Crystal, Space group, Method, Unit cell volume (20 atoms) [Å³]
ordered In2Sb0.5As2.5, "Imm2, No. 44", r²SCAN, 595.5